DFT results

Q: What does r2SCAN+rVV10 shifted to the HSE06 gap give for FrMg4Bi2Sb (P4/mmm)?
A: The refractive index perpendicular to the c axis at 589 nm is 3.68 and the real part of the refractive index for E ∥ c at 589 nm is 3.71.

Q: What does DFT-r2SCAN give for HfCoPtIn (F-43m)?
A: The Co spin moment magnitude (with SOC) is 1.74 μB.

Q: What does DFT-r2SCAN give for Cu2Ca6N (P2_1/c)?
A: The principal EFG component V_zz at the Cu site is 2.46 ×10²¹ V/m², the EFG asymmetry parameter η at the Cu site is 0.11, the magnitude of C_Q(Cu) is 13.1 MHz, the highest zero-field quadrupole resonance frequency of the Cu nuclei is 6.56 MHz, the principal EFG component V_zz at the N site is 0.50 ×10²¹ V/m² and the EFG asymmetry parameter η at the N site is 0.81.

Q: What does DFT-r2SCAN give for ScNb3Ru4 (Pmmm)?
A: The avg. Bader charge (Sc) is 1.53 e, the avg. Bader charge (Nb) is 1.14 e and the avg. Bader charge (Ru) is -1.24 e.

Q: What does DFT-r2SCAN give for Zn2Rh3Zr3 (P6_3/mcm)?
A: The ħω_p (intraband, unscreened) is 3.91 eV, the minimum unscreened plasma energy over polarizations is 3.19 eV, the lowest-energy plasmon is 14.66 eV, the −ε_1/ε_2 at 633 nm is 0.15, the α_s (opaque sample) is 36 % and the fraction of daylight transmitted by a 10-nm-thick film is 22 %.

Task: estimate the HSE06 + SOC result for n-type carriers in rock-salt zirconium(IV) carbide (Fm-3m).
Answer: peak thermoelectric power factor per relaxation time at 300 K 1.9 ×10¹⁰ W/(m K² s), peak thermoelectric power factor per relaxation time at 600 K 6.9 ×10¹⁰ W/(m K² s) and peak thermoelectric power factor per relaxation time at 900 K 14 ×10¹⁰ W/(m K² s)

Q: What does DFT-r2SCAN give for VMoAs2 (Pmc21)?
A: The bulk elastic modulus is 131 GPa.

Task: estimate the DFT-PBEsol result for neutral V_P in La8As3P3N (R-3m) (30-site supercell).
Answer: density of electronic states g(E) within roughly 0.4 eV on either side of the Fermi level 0.680 states/eV per atom